r2SCAN+rVV10, harmonic, at constant volume run on BaSe (Pm-3m) finished: lattice specific heat at 298 K in the harmonic approximation (r2SCAN) = 49.0 J/(mol K)
r2SCAN, harmonic, at constant volume run on Ga5Mg2Ba2LiN8 (P2/m) finished: lattice specific heat at 298 K in the harmonic approximation (r2SCAN) = 346 J/(mol K)
r2SCAN, harmonic, at constant volume run on ScGe (Cmcm) finished: lattice specific heat at 298 K in the harmonic approximation (r2SCAN) = 46.4 J/(mol K)
r2SCAN+rVV10, harmonic, at constant volume run on beta-HgS (F-43m) finished: lattice specific heat at 298 K in the harmonic approximation (r2SCAN) = 47.0 J/(mol K); vs measured: heat capacity = 48.8 J/(mol K) (sphalerite, 300 K)
r2SCAN, harmonic, at constant volume run on Sn2Fe (I4/mcm) finished: lattice specific heat at 298 K in the harmonic approximation (r2SCAN) = 72.0 J/(mol K)
r2SCAN, harmonic, at constant volume run on Mg2SeS (Pna21) finished: lattice specific heat at 298 K in the harmonic approximation (r2SCAN) = 89.6 J/(mol K)
r2SCAN, harmonic, at constant volume run on YLaTe3 (Pnma) finished: lattice specific heat at 298 K in the harmonic approximation (r2SCAN) = 122.0 J/(mol K)
r2SCAN+rVV10, harmonic, at constant volume run on In2K2Te3 (C2/m) finished: lattice specific heat at 298 K in the harmonic approximation (r2SCAN) = 170.8 J/(mol K)
r2SCAN, harmonic, at constant volume run on 3R-AlCuO2, element: Cu finished: lattice specific heat at 298 K in the harmonic approximation (r2SCAN) = 70.0 J/(mol K)
r2SCAN, harmonic, at constant volume run on ZnCd2 (Fm-3m) finished: lattice specific heat at 298 K in the harmonic approximation (r2SCAN) = 73.2 J/(mol K)
r2SCAN, harmonic, at constant volume run on zircon-type VHoO4 finished: lattice specific heat at 298 K in the harmonic approximation (r2SCAN) = 111.0 J/(mol K)
r2SCAN, harmonic, at constant volume run on Ni3Sn4 (C2/m) finished: lattice specific heat at 298 K in the harmonic approximation (r2SCAN) = 167.3 J/(mol K); vs measured: heat capacity = 177 J/(mol K) (298 K)
r2SCAN, harmonic, at constant volume run on AlInZnO4 (Cmcm) finished: lattice specific heat at 298 K in the harmonic approximation (r2SCAN) = 128.8 J/(mol K)
r2SCAN, harmonic, at constant volume run on AlNb2Sc2C3 (P6_3/mmc), element: Al finished: lattice specific heat at 298 K in the harmonic approximation (r2SCAN) = 153.6 J/(mol K)
r2SCAN, harmonic, at constant volume run on zincblende GaP finished: lattice specific heat at 298 K in the harmonic approximation (r2SCAN) = 43.4 J/(mol K); vs measured: heat capacity = 44.4 J/(mol K) (298 K)
r2SCAN, harmonic, at constant volume run on Sr3Ga3Ge2TaO14 (P321) finished: lattice specific heat at 298 K in the harmonic approximation (r2SCAN) = 435 J/(mol K)